Simulation summary

formula	symmetry	case	theory	remark	result
Ce4O4S3	Pbam	T = 600 K	r2SCAN	-	lattice thermal conductivity along the a axis 1.0 W m⁻¹ K⁻¹; lattice thermal conductivity along the b axis 0.81 W m⁻¹ K⁻¹; lattice thermal conductivity along [001] 1.4 W m⁻¹ K⁻¹
Ca2RhZrO6	P21/c	at 300 K	r2SCAN	-	phonon thermal conductivity 6.3 W m⁻¹ K⁻¹; lattice thermal conductivity without isotope scattering 6.4 W m⁻¹ K⁻¹; lattice thermal conductivity including grain-boundary scattering (100 nm grains) 4.3 W m⁻¹ K⁻¹; lattice contribution to the thermal diffusivity 2.3 mm²/s; volumetric heat capacity at constant volume 2.74 MJ/(m³ K); heat-capacity-weighted mean anharmonic linewidth relative to frequency (%) 1.9
BaCaZnBi2	Cmc21	T = 600 K	r2SCAN+rVV10	-	phonon thermal conductivity 0.78 W m⁻¹ K⁻¹; lattice thermal conductivity without isotope scattering 0.78 W m⁻¹ K⁻¹; lattice thermal conductivity including grain-boundary scattering (100 nm grains) 0.67 W m⁻¹ K⁻¹; lattice contribution to the thermal diffusivity 0.62 mm²/s; volumetric heat capacity at constant volume 1.26 MJ/(m³ K); heat-capacity-weighted mean anharmonic linewidth relative to frequency (%) 4.4
Ba3CoSb2O9	P-3m1	T = 300 K	r2SCAN+U	-	phonon thermal conductivity 4.6 W m⁻¹ K⁻¹; lattice thermal conductivity without isotope scattering 4.6 W m⁻¹ K⁻¹; lattice thermal conductivity including grain-boundary scattering (100 nm grains) 3.3 W m⁻¹ K⁻¹; lattice contribution to the thermal diffusivity 1.8 mm²/s; volumetric heat capacity at constant volume 2.49 MJ/(m³ K); heat-capacity-weighted mean anharmonic linewidth relative to frequency (%) 2.3
BaSr5Te6	C2/m	T = 300 K	r2SCAN+rVV10	-	phonon thermal conductivity 6.6 W m⁻¹ K⁻¹; lattice thermal conductivity without isotope scattering 6.7 W m⁻¹ K⁻¹; lattice thermal conductivity including grain-boundary scattering (100 nm grains) 4.5 W m⁻¹ K⁻¹; lattice contribution to the thermal diffusivity 6.2 mm²/s; volumetric heat capacity at constant volume 1.07 MJ/(m³ K); heat-capacity-weighted mean anharmonic linewidth relative to frequency (%) 0.87
Se2S	P21	at 300 K	r2SCAN+rVV10	-	phonon thermal conductivity 1.5 W m⁻¹ K⁻¹; lattice thermal conductivity without isotope scattering 1.5 W m⁻¹ K⁻¹; lattice thermal conductivity including grain-boundary scattering (100 nm grains) 1.3 W m⁻¹ K⁻¹; lattice contribution to the thermal diffusivity 1.0 mm²/s; volumetric heat capacity at constant volume 1.44 MJ/(m³ K); heat-capacity-weighted mean anharmonic linewidth relative to frequency (%) 3.3
CuMg2AlSe4	I-42m	T = 300 K	r2SCAN	-	lattice thermal conductivity along the a axis 5.4 W m⁻¹ K⁻¹; lattice thermal conductivity along the b axis 5.4 W m⁻¹ K⁻¹; lattice thermal conductivity along [001] 5.6 W m⁻¹ K⁻¹
CaBi2MnO6	R3	T = 300 K	r2SCAN+U	-	phonon thermal conductivity 1.8 W m⁻¹ K⁻¹; lattice thermal conductivity without isotope scattering 1.8 W m⁻¹ K⁻¹; lattice thermal conductivity including grain-boundary scattering (100 nm grains) 1.5 W m⁻¹ K⁻¹; lattice contribution to the thermal diffusivity 0.70 mm²/s; volumetric heat capacity at constant volume 2.51 MJ/(m³ K); heat-capacity-weighted mean anharmonic linewidth relative to frequency (%) 6.1
Ti3Rh5	Pbam	T = 600 K	r2SCAN	metallic, and in good metals electrons carry most of the heat; the lattice part leaves out scattering by electrons, so may be too high	lattice thermal conductivity along the a axis 2.7 W m⁻¹ K⁻¹; lattice thermal conductivity along the b axis 1.9 W m⁻¹ K⁻¹; lattice thermal conductivity along [001] 2.2 W m⁻¹ K⁻¹
CsDyMo2O8	P2/c	T = 600 K	r2SCAN	-	lattice thermal conductivity along the a axis 0.50 W m⁻¹ K⁻¹; lattice thermal conductivity along the b axis 0.84 W m⁻¹ K⁻¹; lattice thermal conductivity along [001] 1.2 W m⁻¹ K⁻¹
MnGaTeO6	C2/c	T = 300 K	r2SCAN+U	-	phonon thermal conductivity 8.2 W m⁻¹ K⁻¹; lattice thermal conductivity without isotope scattering 8.3 W m⁻¹ K⁻¹; lattice thermal conductivity including grain-boundary scattering (100 nm grains) 5.6 W m⁻¹ K⁻¹; lattice contribution to the thermal diffusivity 2.9 mm²/s; volumetric heat capacity at constant volume 2.83 MJ/(m³ K); heat-capacity-weighted mean anharmonic linewidth relative to frequency (%) 1.4
LaCdSbO	P4/nmm	T = 300 K	r2SCAN	-	phonon thermal conductivity 2.4 W m⁻¹ K⁻¹; lattice thermal conductivity without isotope scattering 2.4 W m⁻¹ K⁻¹; lattice thermal conductivity including grain-boundary scattering (100 nm grains) 1.6 W m⁻¹ K⁻¹; lattice contribution to the thermal diffusivity 1.4 mm²/s; volumetric heat capacity at constant volume 1.68 MJ/(m³ K); heat-capacity-weighted mean anharmonic linewidth relative to frequency (%) 4.0
MgFe2O5	Cmcm	T = 300 K	r2SCAN+U	-	phonon thermal conductivity 7.4 W m⁻¹ K⁻¹; lattice thermal conductivity without isotope scattering 7.4 W m⁻¹ K⁻¹; lattice thermal conductivity including grain-boundary scattering (100 nm grains) 5.0 W m⁻¹ K⁻¹; lattice contribution to the thermal diffusivity 2.6 mm²/s; volumetric heat capacity at constant volume 2.86 MJ/(m³ K); heat-capacity-weighted mean anharmonic linewidth relative to frequency (%) 2.8
Y3MnInS7	P63	T = 300 K	r2SCAN	-	phonon thermal conductivity 1.2 W m⁻¹ K⁻¹; lattice thermal conductivity without isotope scattering 1.2 W m⁻¹ K⁻¹; lattice thermal conductivity including grain-boundary scattering (100 nm grains) 0.97 W m⁻¹ K⁻¹; lattice contribution to the thermal diffusivity 0.69 mm²/s; volumetric heat capacity at constant volume 1.76 MJ/(m³ K); heat-capacity-weighted mean anharmonic linewidth relative to frequency (%) 3.1
low-temperature 2H-BaMnO3	-	T = 600 K	r2SCAN+U	-	lattice thermal conductivity along the a axis 1.3 W m⁻¹ K⁻¹; lattice thermal conductivity along the b axis 1.3 W m⁻¹ K⁻¹; lattice thermal conductivity along [001] 16 W m⁻¹ K⁻¹
HgZnS2	Pmc21	T = 300 K	r2SCAN	-	phonon thermal conductivity 1.8 W m⁻¹ K⁻¹; lattice thermal conductivity without isotope scattering 1.8 W m⁻¹ K⁻¹; lattice thermal conductivity including grain-boundary scattering (100 nm grains) 1.3 W m⁻¹ K⁻¹; lattice contribution to the thermal diffusivity 1.0 mm²/s; volumetric heat capacity at constant volume 1.70 MJ/(m³ K); heat-capacity-weighted mean anharmonic linewidth relative to frequency (%) 2.8
Ca2CuO2Br2	I4/mmm	T = 300 K	r2SCAN+rVV10	-	phonon thermal conductivity 3.2 W m⁻¹ K⁻¹; lattice thermal conductivity without isotope scattering 3.2 W m⁻¹ K⁻¹; lattice thermal conductivity including grain-boundary scattering (100 nm grains) 2.6 W m⁻¹ K⁻¹; lattice contribution to the thermal diffusivity 1.6 mm²/s; volumetric heat capacity at constant volume 2.03 MJ/(m³ K); heat-capacity-weighted mean anharmonic linewidth relative to frequency (%) 4.6
PtTe2	P-3m1	T = 600 K	r2SCAN+rVV10	metallic, and in good metals electrons carry most of the heat; by r2SCAN, their part is 22 W/(m K) at 300 K; the lattice part leaves out scattering by electrons, so may be too high	phonon thermal conductivity 6.2 W m⁻¹ K⁻¹; lattice thermal conductivity without isotope scattering 6.3 W m⁻¹ K⁻¹; lattice thermal conductivity including grain-boundary scattering (100 nm grains) 4.7 W m⁻¹ K⁻¹; lattice contribution to the thermal diffusivity 3.8 mm²/s; volumetric heat capacity at constant volume 1.64 MJ/(m³ K); heat-capacity-weighted mean anharmonic linewidth relative to frequency (%) 1.2
MnTi(PO4)2	P21/m	T = 600 K	r2SCAN+U	-	phonon thermal conductivity 2.9 W m⁻¹ K⁻¹; lattice thermal conductivity without isotope scattering 2.9 W m⁻¹ K⁻¹; lattice thermal conductivity including grain-boundary scattering (100 nm grains) 2.4 W m⁻¹ K⁻¹; lattice contribution to the thermal diffusivity 1.0 mm²/s; volumetric heat capacity at constant volume 2.94 MJ/(m³ K); heat-capacity-weighted mean anharmonic linewidth relative to frequency (%) 3.9
Ba3MnTa2O9	P-3m1	at 600 K	r2SCAN+U	-	phonon thermal conductivity 2.4 W m⁻¹ K⁻¹; lattice thermal conductivity without isotope scattering 2.4 W m⁻¹ K⁻¹; lattice thermal conductivity including grain-boundary scattering (100 nm grains) 2.1 W m⁻¹ K⁻¹; lattice contribution to the thermal diffusivity 0.87 mm²/s; volumetric heat capacity at constant volume 2.78 MJ/(m³ K); heat-capacity-weighted mean anharmonic linewidth relative to frequency (%) 5.0
Sm2SiO4Se	Pbcm	T = 600 K	r2SCAN	-	phonon thermal conductivity 1.6 W m⁻¹ K⁻¹; lattice thermal conductivity without isotope scattering 1.6 W m⁻¹ K⁻¹; lattice thermal conductivity including grain-boundary scattering (100 nm grains) 1.4 W m⁻¹ K⁻¹; lattice contribution to the thermal diffusivity 0.61 mm²/s; volumetric heat capacity at constant volume 2.55 MJ/(m³ K); heat-capacity-weighted mean anharmonic linewidth relative to frequency (%) 3.4
α-BiNbO4	-	T = 300 K	r2SCAN	-	phonon thermal conductivity 2.6 W m⁻¹ K⁻¹; lattice thermal conductivity without isotope scattering 2.6 W m⁻¹ K⁻¹; lattice thermal conductivity including grain-boundary scattering (100 nm grains) 2.3 W m⁻¹ K⁻¹; lattice contribution to the thermal diffusivity 1.1 mm²/s; volumetric heat capacity at constant volume 2.34 MJ/(m³ K); heat-capacity-weighted mean anharmonic linewidth relative to frequency (%) 3.2
Ag2MgGeS4	I-4	T = 300 K	r2SCAN	-	phonon thermal conductivity 0.67 W m⁻¹ K⁻¹; lattice thermal conductivity without isotope scattering 0.68 W m⁻¹ K⁻¹; lattice thermal conductivity including grain-boundary scattering (100 nm grains) 0.59 W m⁻¹ K⁻¹; lattice contribution to the thermal diffusivity 0.40 mm²/s; volumetric heat capacity at constant volume 1.68 MJ/(m³ K); heat-capacity-weighted mean anharmonic linewidth relative to frequency (%) 5.1
KNaReH9	Pnma	T = 300 K	r2SCAN	-	phonon thermal conductivity 2.1 W m⁻¹ K⁻¹; lattice thermal conductivity without isotope scattering 2.1 W m⁻¹ K⁻¹; lattice thermal conductivity including grain-boundary scattering (100 nm grains) 1.7 W m⁻¹ K⁻¹; lattice contribution to the thermal diffusivity 1.2 mm²/s; volumetric heat capacity at constant volume 1.78 MJ/(m³ K); heat-capacity-weighted mean anharmonic linewidth relative to frequency (%) 7.8